{"compound": "La3ZrO", "space_group": "Pm-3m", "method": "r²SCAN+rVV10, harmonic, at constant volume", "harmonic heat capacity at 298 K by r2SCAN [J/(mol K)]": 118.0}
{"compound": "Fe7Ga4Al20", "space_group": "Pm-3, No. 200", "method": "r²SCAN, harmonic, at constant volume", "harmonic heat capacity at 298 K by r2SCAN [J/(mol K)]": 670}
{"compound": "LaGaTe2", "space_group": "P2_1/m, No. 11", "system": "element: Ga", "method": "r²SCAN+rVV10, harmonic, at constant volume", "harmonic heat capacity at 298 K by r2SCAN [J/(mol K)]": 97.6}
{"compound": "zinc-blende SnGe", "method": "r²SCAN, harmonic, at constant volume", "harmonic heat capacity at 298 K by r2SCAN [J/(mol K)]": 47.2}
{"compound": "ZrGeSb", "space_group": "P4/nmm", "method": "r²SCAN, harmonic, at constant volume", "harmonic heat capacity at 298 K by r2SCAN [J/(mol K)]": 71.4}
{"compound": "MgZn2Te3", "space_group": "Cc, No. 9", "method": "r²SCAN+rVV10, harmonic, at constant volume", "harmonic heat capacity at 298 K by r2SCAN [J/(mol K)]": 142.8}
{"compound": "Ag2O3", "space_group": "Fdd2, No. 43", "method": "r²SCAN, harmonic, at constant volume", "harmonic heat capacity at 298 K by r2SCAN [J/(mol K)]": 97.0}
{"compound": "Hf3Se2", "space_group": "I4/mmm", "method": "r²SCAN+D4, harmonic, at constant volume", "harmonic heat capacity at 298 K by r2SCAN [J/(mol K)]": 119.5}